crystal, symmetry, theory, remark, result
orthorhombic HfTa₃O₈, Cmmm, SevenNet-l3i5 (machine-learned potential), -, cell volume V (Z = 2) 253.8 Å³; volume per atom 10.58 Å³
LuCo3, R-3m, PBE, -, cell volume V (hexagonal axes) 506.5 Å³; number of atoms in the cell 36; volume per atom 14.07 Å³
orthorhombic V₂S₅, Cmmm, PBE, -, cell volume V 307.5 Å³; number of atoms in the cell 14
tetragonal MnPdNi₆, P4/mmm, PBE, -, cell volume V 94.12 Å³; number of atoms in the cell 8
BeZn2S2Se, P3m1, r2SCAN, -, cell volume V (6 atoms) 113.3 Å³
Cd2Hg2STe3, Pm, PBEsol, -, cell volume V 256.1 Å³; number of atoms in the cell 8
tetragonal Cs₃RbPo₂, P-4m2, r²SCAN+rVV10, -, cell volume V 358.6 Å³; number of formula units Z 1
rhombohedral Fe₆AgGe₄, R-3m, PBE, -, cell volume V (hexagonal axes) 440.6 Å³; number of atoms in the cell 33
Na6Mg3CrSi2O12, P1, r²SCAN+U, -, cell volume V (48 atoms) 617.3 Å³
tetragonal Cs₂PbSnCl₆, P4/mmm, PBEsol, -, cell volume V (10 atoms) 346.6 Å³
hexagonal Ti₂Si, P-62m, MS-PBEl, -, cell volume V (Z = 3) 142.6 Å³
TlF-I, P4/nmm, r²SCAN+rVV10, -, cell volume V (4 atoms) 85.68 Å³
monoclinic Sn₃GeO₈, C2/m, PBEsol, -, cell volume V 275.4 Å³; number of formula units Z 2
Au3SnBi3, R-3, MACE-MPA-0 (machine-learned potential), -, cell volume V (hexagonal axes) 1128 Å³; number of atoms in the cell 42
zinc-blende AlP, F-43m, GFN1-xTB (tight binding), -, cell volume V 171.8 Å³; number of formula units Z 4
hexagonal BaCuP, P6₃/mmc, PET-OMAD-S (machine-learned potential), -, cell volume V 135.2 Å³; number of atoms in the cell 6
In2AlSb3, Cmcm, SevenNet-l3i5 (machine-learned potential), doubtful: it relaxed to a cell whose proportions differ from the given one's by over 8%, cell volume V (Z = 4) 652.3 Å³
MgPNS2, Pna21, r²SCAN+rVV10, -, cell volume V 361.0 Å³; number of atoms in the cell 20
MgHgSi2As4, I-4, r2SCAN, -, cell volume V 378.7 Å³; number of atoms in the cell 16; volume per atom 23.67 Å³
NaCo2InF8, Cmmm, r²SCAN+U, -, cell volume V (24 atoms) 307.9 Å³; volume per atom 12.83 Å³
tetragonal CsNaO, P4/nmm, r2SCAN, -, cell volume V (6 atoms) 128.8 Å³; volume per atom 21.46 Å³
orthorhombic Zr₆SnGeSi₂, Amm2, N12, -, cell volume V 385.9 Å³; number of formula units Z 2
cubic NaMgCoH₆, F-43m, r2SCAN, -, cell volume V (Z = 4) 329.8 Å³
HgAs2, Fmmm, rev-vdW-DF2, -, cell volume V (12 atoms) 302.2 Å³